DFT results

Crystal  Space group  Method  Result
SnGe3  C2/m  DFT-LDA  unit cell volume 406.3 Å³; number of atoms in the cell 16; volume per atom 25.39 Å³
SnInAg2Sb2  R3m, rhombohedral  HSEsol  unit cell volume (hexagonal axes, Z = 3) 447.2 Å³
Pr2B5  C2/c, monoclinic  r2SCAN meta-GGA  volume of the unit cell (Z = 8) 782.3 Å³; volume per atom 13.97 Å³
B2 ZnLu  -  r2SCAN meta-GGA  unit cell volume (Z = 1) 41.42 Å³